Ca3 O7 Sn2 (Cmc21, orthorhombic) / r2SCAN / highest polar LO phonon frequency 707 cm⁻¹